Calculated properties

According to r²SCAN, LiPt in P-6m2 has a volume of the unit cell of 27.20 Å³, a number of formula units Z of 1 and a volume per atom of 13.60 Å³. At the PET-OMat-S (machine-learned potential) level, Sc5Bi4Te in I4/mmm shows a volume of the unit cell of 543.0 Å³ and a number of formula units Z of 2. According to optB86b-vdW, Tl$_{2}$SrO$_{2}$ in No. 166 has a volume of the unit cell (hexagonal axes, Z = 3) of 312.3 Å³. At the r2SCAN+rVV10 level, TaTe$_{2}$ in No. 8 shows a volume of the unit cell of 493.0 Å³, a number of atoms in the cell of 18 and a volume per atom of 27.39 Å³. According to PET-MAD-S 1.6 (machine-learned potential), Zn$_{2}$As$_{3}$I in No. 15 has a volume of the unit cell of 567.8 Å³ and a number of atoms in the cell of 24. At the GGA-PBEsol level, Ta$_{7}$Ge in No. 200 shows a volume of the unit cell of 139.3 Å³, a number of formula units Z of 1 and a volume per atom of 17.41 Å³. At the SevenNet-l3i5+D3(BJ) (machine-learned potential) level, Sr$_{2}$ZrSnO$_{6}$ in No. 99 shows a volume of the unit cell of 141.1 Å³ and a number of formula units Z of 1. According to r²SCAN, SrSnO3 in Imma has a volume of the unit cell (20 atoms) of 266.7 Å³. According to GGA-PBE, rutile WO$_{2}$ has a volume of the unit cell of 67.88 Å³, a number of atoms in the cell of 6 and a volume per atom of 11.31 Å³. According to r²SCAN, Sc$_{2}$FeIn in No. 123 has a volume of the unit cell (Z = 1) of 77.76 Å³. According to SG4, AuAlS2 in R-3m has a volume of the unit cell (hexagonal axes, Z = 3) of 226.5 Å³. At the r2SCAN+SOC level, Hf$_{3}$TiCN$_{3}$ in No. 221 shows a volume of the unit cell of 91.07 Å³ and a number of atoms in the cell of 8. According to MS-B86bl, Hf$_{3}$Si in No. 221 has a volume of the unit cell of 76.18 Å³, a number of formula units Z of 1 and a volume per atom of 19.05 Å³. According to r²SCAN, B5P3AsSb in R3m has a volume of the unit cell (hexagonal axes, Z = 3) of 399.4 Å³ and a volume per atom of 13.31 Å³. At the GGA-PBEsol level, Pt8Cu3AgGa4 in Immm shows a volume of the unit cell of 452.4 Å³ and a number of atoms in the cell of 32. At the GGA-PBEsol level, Ag3Au5 in Amm2 shows a volume of the unit cell (16 atoms) of 270.0 Å³. According to r²SCAN, LaRh$_{3}$Sb$_{2}$ in No. 12 has a volume of the unit cell of 723.2 Å³, a number of formula units Z of 6 and a volume per atom of 20.09 Å³. According to r2SCAN+U, KTiF$_{3}$ in No. 167 has a volume of the unit cell (hexagonal axes, 30 atoms) of 447.0 Å³ and a volume per atom of 14.90 Å³. According to GFN1-xTB (tight binding), InAuAl$_{2}$P$_{4}$ in No. 25 has a volume of the unit cell (Z = 1) of 180.6 Å³ and a volume per atom of 22.57 Å³. According to BEEF-vdW, ZrPtGe in No. 11 has a volume of the unit cell of 109.3 Å³, a number of atoms in the cell of 6 and a volume per atom of 18.21 Å³. At the rVV10 level, CH3N3O2Se in P-1 shows a volume of the unit cell of 235.8 Å³ and a number of formula units Z of 2. At the HSE level, Ag$_{2}$GeS$_{3}$ in No. 9 shows a volume of the unit cell (24 atoms) of 541.9 Å³. At the r2SCAN+rVV10 level, LiBaLaBr6 in P-31c shows a volume of the unit cell (Z = 2) of 634.5 Å³. According to r2SCAN+rVV10, HgGe$_{3}$Si$_{4}$As$_{2}$ in No. 164 has a volume of the unit cell (20 atoms) of 463.4 Å³ and a volume per atom of 23.17 Å³.